Simulation summary

wurtzite AlAs in P63mc, As on Al's site by hybrid DFT (HSE06) (remark: further charges may be stable) → transition level above valence band (+2/+1) 0.56 eV, transition level below conduction band (+2/+1) 1.83 eV, transition level above valence band (+1/0) 0.99 eV, transition level below conduction band (+1/0) 1.40 eV, transition level above valence band (0/-2) 2.17 eV, transition level below conduction band (0/-2) 0.22 eV
Ca6GaN5 in P63/mcm, #193, silicon incorporated on the gallium sublattice (SiGa) by DD-RSH-CAM → transition level above valence band (+1/0) 2.07 eV, transition level below conduction band (+1/0) 0.03 eV
wolframite indium tantalate in P2/c, #13, native indium interstitial (In_i) by hybrid DFT (HSE06) → transition level above valence band (+3/+1) 3.83 eV, transition level below conduction band (+3/+1) 1.47 eV
Li3HoSb2 in P-3m1, #164, missing holmium atom (VHo) by hybrid DFT (HSE06) (remark: further charges may be stable; 4f levels left out) → transition level above valence band (0/-1) 0.00 eV, transition level below conduction band (0/-1) 0.14 eV, transition level above valence band (-1/-2) 0.02 eV, transition level below conduction band (-1/-2) 0.12 eV, transition level above valence band (-2/-3) 0.04 eV, transition level below conduction band (-2/-3) 0.09 eV
monoclinic gallium oxide, defect pair of a missing gallium atom and beryllium incorporated on the gallium sublattice (VGa–BeGa) by hybrid DFT (HSE06) (remark: Be_Ga–v_Ga(0) can rearrange into a lower defect; Be_Ga–v_Ga can rearrange into a lower defect) → transition level above valence band (0/-2) 1.69 eV, transition level below conduction band (0/-2) 2.49 eV
AgCuGeSe3 in Cc, #9, germanium on the copper site (GeCu) by hybrid DFT (HSE06) (remark: further charges may be stable) → transition level above valence band (+1/0) 0.45 eV, transition level below conduction band (+1/0) 0.00 eV
stannite-type copper zinc silicon sulfide, interstitial hydrogen (H_i) by hybrid DFT (HSE06) → transition level above valence band (+1/-1) 1.19 eV, transition level below conduction band (+1/-1) 1.35 eV
monoclinic hafnium oxide, defect pair of interstitial copper and magnesium incorporated on the hafnium sublattice (Cu_i–Mg_Hf) by PBE0 → transition level above valence band (+2/+1) 0.61 eV, transition level above valence band (+1/0) 1.50 eV, transition level above valence band (0/-1) 3.53 eV, transition level above valence band (-1/-3) 5.73 eV